According to r2SCAN, rhombohedral Y3Pt8Ag (R3m) has a distance to the convex hull of 2 meV per atom, a cohesive energy per atom of 6.06 eV atom⁻¹, a total density of states (TDOS) at EF of 0.53 per eV per atom, a bare electronic specific heat coefficient γ of 14.9 mJ/(mol K²), a ρ_calc of 14.65 g/cm^3 and an E_form (SOC) of -0.989 eV atom⁻¹.
According to r²SCAN, harmonic, at constant volume, rhombohedral GdGe26Si26Bi (R3m) has a Cv (r2SCAN, harmonic, T = 298 K) of 1166 J/(mol K).
At the r²SCAN+rVV10 level, AgMn2InTe4 (I-42m) shows a constant-volume heat capacity at 50 K of 96.0 J/(mol K), a constant-volume heat capacity at 100 K of 154.4 J/(mol K), a constant-volume heat capacity at 200 K of 185.6 J/(mol K), a constant-volume heat capacity at 298 K of 192.8 J/(mol K), a constant-volume heat capacity at 600 K of 197.6 J/(mol K) and a constant-volume heat capacity at 1000 K of 199.2 J/(mol K).
At the r2SCAN level, NiSb3 with Cu on 2 of 8 Ni sites and In on 5 of 24 Sb sites (remark: it fails the test of stability) shows a volume change on formation from the elements of -4.65 %, a formation enthalpy of -0.109 eV/atom and a decomposition energy (compound minus competing phases) of 0.079 eV/atom.
According to r²SCAN+rVV10, Y2In2SeS3 (P3m1) has a phonon entropy Sph(50 K) of 62.4 J/(mol K), a phonon entropy Sph(100 K) of 137.6 J/(mol K), a phonon entropy Sph(200 K) of 250.4 J/(mol K), a phonon entropy Sph(298 K) of 324.0 J/(mol K), a phonon entropy Sph(600 K) of 460.0 J/(mol K) and a phonon entropy Sph(1000 K) of 560.8 J/(mol K).
According to r²SCAN+rVV10, monoclinic MnNbTe4 (P2/m) has a distance to the convex hull of 65 meV per atom, a cohesive energy per atom of 3.80 eV atom⁻¹, a total density of states (TDOS) at EF of 0.37 per eV per atom, a bare electronic specific heat coefficient γ of 5.22 mJ/(mol K²), a ρ_calc of 6.58 g/cm^3 and an E_form (SOC) of -0.420 eV atom⁻¹.
According to r²SCAN, harmonic, at constant volume, triclinic Ga7Al8BiSb16 (P1) has a Cv (r2SCAN, harmonic, T = 298 K) of 746 J/(mol K).
According to r²SCAN+rVV10, monoclinic MgSnSb (Cm) has a distance to the convex hull of 77 meV per atom, a cohesive energy per atom of 2.89 eV atom⁻¹, a total density of states (TDOS) at EF of 0.03 per eV per atom, a bare electronic specific heat coefficient γ of 0.24 mJ/(mol K²), a ρ_calc of 4.59 g/cm^3 and an E_form (SOC) of -0.200 eV atom⁻¹.